First-principles data

Rb2CuF5 [P4/mmm]
functional: r2SCAN meta-GGA
unit cell volume: 146.2 Å³
number of atoms in the cell: 8

Sb2SeTe2 [R-3m]
functional: SevenNet-0+D3(BJ) (machine-learned potential)
unit cell volume (hexagonal axes): 887.1 Å³
number of atoms in the cell: 30